formula & symmetry & case & functional & remark & surface energy [J/m²] \\
\hline
Na$_3$AsS$_4$(100) surface & I$\bar{4}$3m, cubic & - & r2SCAN+rVV10 & - & 0.42 \\
Sn$_2$MgS$_3$(101) surface & Pnma, orthorhombic & - & r2SCAN & - & 0.16 \\
GaPd$_4$Ge$_3$(001) surface & Pm, monoclinic & - & r2SCAN & - & 1.34 \\
GaSi$_4$As(0001) surface & P6$_3$mc, hexagonal & - & r2SCAN+rVV10 & may be polar & 1.28 \\
ScGeO(100) surface & P4/nmm, tetragonal & - & r2SCAN & - & 0.91 \\
CdCuAgGeSe$_4$(102) surface & I$\bar{4}$, tetragonal & - & r2SCAN+rVV10 & - & 0.51 \\
corundum-type V$_2$O$_3$(11$\bar{2}$0) surface & R$\bar{3}$c, rhombohedral & - & r2SCAN+rVV10 & - & 1.76 \\
Al$_3$CuMn$_2$(010) surface & Cmmm, orthorhombic & - & r2SCAN & - & 1.68 \\
Al$_5$Ta(11$\bar{2}$2) surface & P6$_3$22, hexagonal & - & r2SCAN+rVV10 & - & 1.67 \\
In$_2$CdGeN$_4$(102) surface & I$\bar{4}$2m, tetragonal & - & r2SCAN & - & 1.62 \\
TiGeSb(101) surface & P4/nmm, tetragonal & terminated by Sb over Ge & r2SCAN & - & 1.15 \\
PtNiGe(111) surface & P4/nmm, tetragonal & NSP calculation & r2SCAN & - & 1.29 \\